First-principles data

Compound  Symmetry  System  Theory  Remark  Result
ordered Cd₀.₅Zn₀.₅S  Pmc2₁, orthorhombic  Hᵢ center  r²SCAN with HSE06 band edges  -  (+1/-1) thermodynamic transition level above the valence band edge 2.00 eV; (+1/-1) thermodynamic transition level below the conduction band edge 0.62 eV
ScZr₂Cu  Immm, orthorhombic  -  r²SCAN  -  mean Bader charge on scandium atoms 1.39 e; mean Bader charge on zirconium atoms 0.12 e; mean Bader charge on copper atoms -1.62 e
Pr23Os7Tl4  P63mc  -  r²SCAN  4f moments left out  magnetic moment per atom 0.0 Bohr magnetons per atom
Ba₄SbBiO  I4mm, tetragonal  -  r²SCAN0+SOC  -  mean atomic volume 37 A^3/atom
ordered Sc₀.₇₅Al₀.₂₅N  I4/mmm, tetragonal  -0.5% biaxial strain in the (001) plane  HSE  -  mean atomic volume 11 A^3/atom
Pd₅SnBi  P4/mmm, tetragonal  -  r²SCAN  -  imaginary part of the dielectric constant due to interband transitions at 3 eV 9.7; imaginary part of the dielectric constant due to interband transitions at 5 eV 6.1
Cs₅RbH₆  C2/m, monoclinic  -  r²SCAN+rVV10 shifted to the HSE06 gap  -  E_onset (direct absorption, α = 1/μm) 3.29 eV; computed energy difference ΔE (absorption onset minus band gap) 0.02 eV; E_onset (direct absorption, α = 10/μm) 3.98 eV; α_dir(589 nm) 0.00 per μm; limiting efficiency of a 0.5-micrometre-thick solar cell based on the direct absorption spectrum 2.3 %
LaCo2Ge2  I4/mmm  -  r²SCAN  -  single-axis rms displacement u_rms (La, 298 K) 0.077 angstrom; single-axis rms displacement u_rms (Co, 298 K) 0.078 angstrom; single-axis rms displacement u_rms (Ge, 298 K) 0.076 angstrom
Rb₄Mg₃Cl₁₀  I4/mmm, tetragonal  -  r²SCAN+rVV10 shifted to the HSE06 gap  -  refractive index n (λ → ∞) 1.66; electronic contribution to the dielectric constant 2.76; n(589 nm) 1.68; long-wavelength Δn 0.001; optical anisotropy Δn (589 nm) 0.001; Abbe coefficient 51
MgO (110) (rock salt structure) with an In (101) overlayer  -  -  r²SCAN+rVV10  this method failed a lab check: a work of adhesion's change between two substrates  W_sep 1.17 J/m²; W_adh (upper limit 2 × metal surface energy) 1.03 J/m²; Young–Dupré contact angle 0 degrees
MgTiRhGa  F-43m  -  r²SCAN  -  Pugh's ratio B/G 2.61; longitudinal acoustic velocity 5.62 km/s; vt 2.83 km/s; vm 3.17 km/s; ΘD 384 K; amorphous limit of the lattice thermal conductivity 1.0 W/(m K)
NaHgSbTe4  I-4  -  GAM  -  hole effective mass (harmonic mean over directions) 0.904 m_e
L21 Ru₂VSi  -  -  GGA-PBEsol  in its own antiferromagnetic order  magnetic moment per atom 0.0 Bohr magnetons per atom
SrMg2Zn2Sn2  R-3m  -  r²SCAN  -  ratio of absorption cross-section to particle volume for a small sphere suspended in water at wavelengths of 400 to 700 nm 8.4 μm²/μm³; ratio of absorption cross-section to particle volume for a small sphere suspended in water at wavelengths of 700 to 1350 nm 3.0 μm²/μm³
Ti₄Pt₂In₅  P2/m, monoclinic  -  r²SCAN  -  mean Bader charge on titanium atoms 1.27 e; mean Bader charge on platinum atoms -1.56 e; mean Bader charge on indium atoms -0.39 e
BaCuScS3  Cmcm  -  HSE06+SOC  -  Seebeck coefficient at zero doping and 900 K with 1/τ(E) ∝ DOS(E) -598 μV K⁻¹